Computed values

monoclinic Pt4BiP (platinum bismuth phosphide) in C2/m, monoclinic by r2SCAN meta-GGA => Vzz(Bi) -31.2 ×10²¹ V/m², bismuth electric field gradient (EFG) asymmetry parameter 0.71, abs(CQ) for Bi 318 MHz, highest-frequency Bi NQR line 50.8 MHz, Vzz(P) -3.01 ×10²¹ V/m², phosphorus electric field gradient (EFG) asymmetry parameter 0.16
trigonal InAlVF6 (indium aluminum vanadium fluoride) in P312, trigonal by r2SCAN+U => Vzz(F) -5.80 ×10²¹ V/m², fluorine electric field gradient (EFG) asymmetry parameter 0.92
monoclinic Na2MgZnF6 (sodium magnesium zinc fluoride) in P21/c, monoclinic by r2SCAN meta-GGA => Vzz(Na) -0.62 ×10²¹ V/m², sodium electric field gradient (EFG) asymmetry parameter 0.38, abs(CQ) for Na 1.56 MHz, highest-frequency Na NQR line 0.798 MHz, Vzz(Mg) 0.13 ×10²¹ V/m², magnesium electric field gradient (EFG) asymmetry parameter 0.90
Sc2HfNiIr2Al3 in Amm2 by r2SCAN meta-GGA => Vzz(Sc) 2.47 ×10²¹ V/m², scandium electric field gradient (EFG) asymmetry parameter 0.35, abs(CQ) for Sc 13.2 MHz, highest-frequency Sc NQR line 2.78 MHz
chalcopyrite AgInSe2 in I-42d by r2SCAN+rVV10 => Vzz(Se) -16.0 ×10²¹ V/m², selenium electric field gradient (EFG) asymmetry parameter 0.70
orthorhombic Pd-Ag-Al compound Pd2Ag5Al in Pbam, orthorhombic by r2SCAN meta-GGA => Vzz(Pd) 4.75 ×10²¹ V/m², palladium electric field gradient (EFG) asymmetry parameter 0.59, abs(CQ) for Pd 75.8 MHz, highest-frequency Pd NQR line 21.4 MHz, Vzz(Al) 2.66 ×10²¹ V/m², aluminum electric field gradient (EFG) asymmetry parameter 0.51
trigonal WMo3Te2Se4S2 in P3m1, trigonal by r2SCAN+rVV10 => Vzz(W) -9.22 ×10²¹ V/m², tungsten electric field gradient (EFG) asymmetry parameter 0.00
hexagonal Ca-Y-Pd-Ga compound CaYPd4Ga2 in P-6m2, hexagonal by r2SCAN meta-GGA => Vzz(Ga) 10.0 ×10²¹ V/m², gallium electric field gradient (EFG) asymmetry parameter 0.00, abs(CQ) for Ga 41.4 MHz, highest-frequency Ga NQR line 20.7 MHz
cubic Cs4BaNp3O12 (cesium barium neptunium oxide) in Im-3m, cubic by r2SCAN+U => Vzz(Cs) 12.6 ×10²¹ V/m², cesium electric field gradient (EFG) asymmetry parameter 0.00, abs(CQ) for Cs 1.04 MHz, highest-frequency Cs NQR line 0.223 MHz, Vzz(Ba) 0.00 ×10²¹ V/m²
SrLa2MgIr in P4/mmm by r2SCAN meta-GGA => Vzz(Mg) -3.85 ×10²¹ V/m², magnesium electric field gradient (EFG) asymmetry parameter 0.00, abs(CQ) for Mg 18.5 MHz, highest-frequency Mg NQR line 5.55 MHz
orthorhombic CaRu2B6 (calcium ruthenium boride) in Immm, orthorhombic by r2SCAN meta-GGA => Vzz(Ca) -1.22 ×10²¹ V/m², calcium electric field gradient (EFG) asymmetry parameter 0.22, abs(CQ) for Ca 1.20 MHz, highest-frequency Ca NQR line 0.256 MHz, Vzz(Ru) 6.52 ×10²¹ V/m², ruthenium electric field gradient (EFG) asymmetry parameter 0.94
trigonal KTlTcBr6 (potassium thallium technetium bromide) in P-31c, trigonal by r2SCAN+rVV10 => Vzz(K) 1.13 ×10²¹ V/m², potassium electric field gradient (EFG) asymmetry parameter 0.00, abs(CQ) for K 1.65 MHz, highest-frequency K NQR line 0.824 MHz, Vzz(Tl) 4.58 ×10²¹ V/m², thallium electric field gradient (EFG) asymmetry parameter 0.00
orthorhombic CaAuSi (calcium gold silicide) in Imm2, orthorhombic by r2SCAN meta-GGA => Vzz(Si) 2.24 ×10²¹ V/m², silicon electric field gradient (EFG) asymmetry parameter 0.02
Sc5Ni2 in Ibam by r2SCAN meta-GGA => Vzz(Ni) 5.20 ×10²¹ V/m², nickel electric field gradient (EFG) asymmetry parameter 0.19, abs(CQ) for Ni 20.4 MHz, highest-frequency Ni NQR line 10.3 MHz
tetragonal Y-Cu-Ga compound YCuGa3 in I4mm, tetragonal by r2SCAN meta-GGA => Vzz(Y) 4.58 ×10²¹ V/m², yttrium electric field gradient (EFG) asymmetry parameter 0.00, Vzz(Cu) -1.29 ×10²¹ V/m², copper electric field gradient (EFG) asymmetry parameter 0.00, abs(CQ) for Cu 6.89 MHz, highest-frequency Cu NQR line 3.44 MHz
cubic Fr2AgScF6 (francium silver scandium fluoride) in Fm-3m, cubic by r2SCAN meta-GGA => Vzz(Fr) 0.00 ×10²¹ V/m², Vzz(Ag) 0.00 ×10²¹ V/m², Vzz(Sc) 0.00 ×10²¹ V/m², Vzz(F) 4.53 ×10²¹ V/m², fluorine electric field gradient (EFG) asymmetry parameter 0.00
monoclinic CsRbSnTeS2 in C2/m, monoclinic by r2SCAN+rVV10 => Vzz(Cs) 3.36 ×10²¹ V/m², cesium electric field gradient (EFG) asymmetry parameter 0.86, abs(CQ) for Cs 0.279 MHz, highest-frequency Cs NQR line 0.055 MHz, Vzz(Rb) 2.30 ×10²¹ V/m², rubidium electric field gradient (EFG) asymmetry parameter 0.66
orthorhombic Zr-Au-Zn compound ZrAuZn in Immm, orthorhombic by r2SCAN meta-GGA => Vzz(Zn) 6.33 ×10²¹ V/m², zinc electric field gradient (EFG) asymmetry parameter 0.16
MgSeO3·6H2O in R3 by r2SCAN+rVV10 => Vzz(Mg) 0.005 ×10²¹ V/m², magnesium electric field gradient (EFG) asymmetry parameter 0.00, abs(CQ) for Mg 0.024 MHz, highest-frequency Mg NQR line 0.007 MHz, Vzz(Se) -36.1 ×10²¹ V/m², selenium electric field gradient (EFG) asymmetry parameter 0.00
rhombohedral K-Ag-Bi compound K5AgBi2 in R-3m, rhombohedral by r2SCAN+rVV10 => Vzz(Ag) -19.2 ×10²¹ V/m², silver electric field gradient (EFG) asymmetry parameter 0.00, Vzz(Bi) 21.3 ×10²¹ V/m², bismuth electric field gradient (EFG) asymmetry parameter 0.00, abs(CQ) for Bi 217 MHz, highest-frequency Bi NQR line 36.2 MHz
LaFeBC in P4/nmm by r2SCAN meta-GGA => Vzz(La) 8.07 ×10²¹ V/m², lanthanum electric field gradient (EFG) asymmetry parameter 0.00, abs(CQ) for La 40.2 MHz, highest-frequency La NQR line 8.62 MHz, Vzz(Fe) 7.05 ×10²¹ V/m², iron electric field gradient (EFG) asymmetry parameter 0.00
rhombohedral Rb2Zr3OF12 in R-3m, rhombohedral by r2SCAN meta-GGA => Vzz(Zr) -7.24 ×10²¹ V/m², zirconium electric field gradient (EFG) asymmetry parameter 0.55, abs(CQ) for Zr 30.8 MHz, highest-frequency Zr NQR line 8.77 MHz, Vzz(O) -0.057 ×10²¹ V/m², oxygen electric field gradient (EFG) asymmetry parameter 0.00
orthorhombic BaY2CoO5 (barium yttrium cobalt oxide) in Pnma, orthorhombic by r2SCAN+U => Vzz(Ba) 10.4 ×10²¹ V/m², barium electric field gradient (EFG) asymmetry parameter 0.02, abs(CQ) for Ba 59.2 MHz, highest-frequency Ba NQR line 29.6 MHz, Vzz(Co) 9.60 ×10²¹ V/m², cobalt electric field gradient (EFG) asymmetry parameter 0.54
ErMo6Se8 in R-3 by r2SCAN meta-GGA => Vzz(Mo) 3.26 ×10²¹ V/m², molybdenum electric field gradient (EFG) asymmetry parameter 0.93, abs(CQ) for Mo 1.73 MHz, highest-frequency Mo NQR line 0.464 MHz
tetragonal AcTcPO in P4/nmm, tetragonal by r2SCAN meta-GGA => Vzz(P) 0.00 ×10²¹ V/m², Vzz(O) 1.01 ×10²¹ V/m², oxygen electric field gradient (EFG) asymmetry parameter 0.00, abs(CQ) for O 0.627 MHz, highest-frequency O NQR line 0.188 MHz
monoclinic Ca3Fe2Ge4 (calcium iron germanide) in C2/m, monoclinic by r2SCAN meta-GGA => Vzz(Fe) -3.33 ×10²¹ V/m², iron electric field gradient (EFG) asymmetry parameter 0.57
orthorhombic NH4CdPO4·H2O in Pnma, orthorhombic by r2SCAN+rVV10 => Vzz(P) -1.85 ×10²¹ V/m², phosphorus electric field gradient (EFG) asymmetry parameter 0.88
trigonal K3CaNi2F9 (potassium calcium nickel fluoride) in P-3m1, trigonal by r2SCAN+U => Vzz(Ca) -0.96 ×10²¹ V/m², calcium electric field gradient (EFG) asymmetry parameter 0.00, abs(CQ) for Ca 0.949 MHz, highest-frequency Ca NQR line 0.203 MHz, Vzz(Ni) 0.045 ×10²¹ V/m², nickel electric field gradient (EFG) asymmetry parameter 0.00
monoclinic La-Co-Pt-Au compound La6CoPtAu2 in P21/c, monoclinic by r2SCAN meta-GGA => Vzz(Co) -9.49 ×10²¹ V/m², cobalt electric field gradient (EFG) asymmetry parameter 0.31, abs(CQ) for Co 96.3 MHz, highest-frequency Co NQR line 20.4 MHz
Sr2Pt3Al5 in Ibam by r2SCAN meta-GGA => Vzz(Sr) 1.71 ×10²¹ V/m², strontium electric field gradient (EFG) asymmetry parameter 0.01, abs(CQ) for Sr 12.6 MHz, highest-frequency Sr NQR line 2.10 MHz
Sr3Sc2O5Cl2 in I4/mmm by r2SCAN meta-GGA => Vzz(Sc) 5.90 ×10²¹ V/m², scandium electric field gradient (EFG) asymmetry parameter 0.00, abs(CQ) for Sc 31.4 MHz, highest-frequency Sc NQR line 6.72 MHz, Vzz(Cl) 1.15 ×10²¹ V/m², chlorine electric field gradient (EFG) asymmetry parameter 0.00
hexagonal Zr-Ni-Pd-Zn compound Zr3Ni2PdZn3 in P-62m, hexagonal by r2SCAN meta-GGA => Vzz(Zr) -2.46 ×10²¹ V/m², zirconium electric field gradient (EFG) asymmetry parameter 0.55, abs(CQ) for Zr 10.5 MHz, highest-frequency Zr NQR line 2.99 MHz, Vzz(Ni) 6.53 ×10²¹ V/m², nickel electric field gradient (EFG) asymmetry parameter 0.00